Calculated properties

tetragonal Ti2VGa2 in P4/mbm, tetragonal was studied in DFT (r2SCAN), where its plasma frequency equals 1.93 eV, its rms Fermi velocity equals 2.27 ×10⁵ m/s, its resistivity times mean free path equals 32.8 ×10⁻¹⁶ Ω m², its lowest plasma frequency equals 1.60 eV, its highest plasma frequency equals 2.07 eV and its resistivity times mean free path along best axis equals 28.7 ×10⁻¹⁶ Ω m².
orthorhombic Ga5P3Se3 in Pmm2, orthorhombic was studied in DFT (r2SCAN), where its rms displacement at 298 K (Ga, a) equals 0.091 Å, its rms displacement at 298 K (Ga, b) equals 0.090 Å, its rms displacement at 298 K (Ga, c) equals 0.092 Å, its rms displacement at 298 K (P, a) equals 0.081 Å, its rms displacement at 298 K (P, b) equals 0.084 Å and its rms displacement at 298 K (P, c) equals 0.083 Å.